Task: estimate the r2SCAN result for Sr3Pt7B2 (R-3m).
Answer: imaginary part of the interband dielectric function at 0.5 eV 45, imaginary part of the interband dielectric function at 0.75 eV 40, imaginary part of the interband dielectric function at 1 eV 47, imaginary part of the interband dielectric function at 1.25 eV 43, imaginary part of the interband dielectric function at 1.5 eV 31 and imaginary part of the interband dielectric function at 2 eV 15

Task: estimate the PBEsol result for Ti4MoCu3 (P4/mmm).
Answer: bulk elastic modulus 148 GPa

Q: What does r2SCAN give for Li2Mn3O7(1-10) surface (P-1) (remark: may be polar)?
A: The surface energy is 0.84 J m-2.

Q: What does r2SCAN give for Ag2Sc2TiS6 (P-31m)?
A: The splitting of the top two valence bands is 0.00 eV.

Task: estimate the PBEsol result for CoPdNi4 (Cmmm).
Answer: volume 11.2 Å³ per atom

Q: What does r2SCAN+rVV10 give for Rb2Cu2PdBr6 (C2/m)?
A: The principal component of the electric field gradient at the rubidium site is 2.11 ×10²¹ V/m², the asymmetry parameter of the electric field gradient at Rb is 0.84, the magnitude of C_Q(Rb) is 6.81 MHz, the max. NQR freq. (Rb) is 3.79 MHz, the principal component of the electric field gradient at the copper site is 9.10 ×10²¹ V/m² and the asymmetry parameter of the electric field gradient at Cu is 0.20.

Q: What does r2SCAN give for a random alloy of SrW0.5Cr0.5O4 (I41/a)?
A: The mixing energy is 5.8 meV/atom, the regular-solution coefficient of the mixing energy is 0.138 eV per shared site, the theoretical density is 5.21 g/cm³ and the relative volume of mixing ΔV_mix/V_Vegard is 0.4 %.

Task: estimate the r2SCAN result for a Si_P center (site 4 of 4) in In3Al3P4As2 (P3m1) (1/12 substitution) (remark: doubtful).
Answer: total spin moment m_s of the cell 0.204 μB and maximum local spin moment 0.019 μB

Q: What does HSE06 give for HfTa2Se4 (C2/m) (remark: doubtful: it includes the strain energy of another functional's geometry)?
A: The formation energy per atom is -1.01 eV per atom.

Task: estimate the HSE06 result for a configurationally random alloy of Cu2CdSiSeS3 (Pmn21).
Answer: calculated band gap with SOC 2.12 eV and calculated bandgap bowing coefficient b 0.08 eV

Q: What does r2SCAN+rVV10 give for amorphous lanthanum niobium oxide (La0.51Nb0.49O1.99) (remark: a learned potential made the glass)?
A: The harmonic heat capacity at 100 K is 0.184 J g⁻¹ K⁻¹, the harmonic heat capacity at 150 K is 0.263 J g⁻¹ K⁻¹, the harmonic heat capacity at 200 K is 0.321 J g⁻¹ K⁻¹, the harmonic heat capacity at 250 K is 0.363 J g⁻¹ K⁻¹, the harmonic heat capacity at 300 K is 0.394 J g⁻¹ K⁻¹ and the harmonic heat capacity at 400 K is 0.432 J g⁻¹ K⁻¹.

Task: estimate the r2SCAN result for Ti3IrN (Pm-3m).
Answer: wavelength of the reflectance dip 480 nm and reflectivity at the dip 45 %